First-principles data

Sc-Pt compound Sc3Pt4 [No. 148] / r²SCAN / shear modulus G 32.1 GPa / Young's modulus of elasticity 89.8 GPa / lateral contraction ratio ν 0.40 / ρ_calc 12.4 g/cm³ / bulk modulus B 145 GPa / AU 0.68
La-Ni-Sn compound LaNiSn2 [No. 63] / r²SCAN / shear modulus G 39.0 GPa / Young's modulus of elasticity 101 GPa / lateral contraction ratio ν 0.30 / ρ_calc 7.67 g/cm³ / bulk modulus B 82.0 GPa / AU 0.24
calcium copper silicide (Ca2Cu2Si) [No. 139] / r²SCAN / shear modulus G 21 GPa / Young's modulus of elasticity 57 GPa
CuHg2BS4 [No. 82] / r2SCAN+D4 / shear modulus G 30 GPa / Young's modulus of elasticity 79 GPa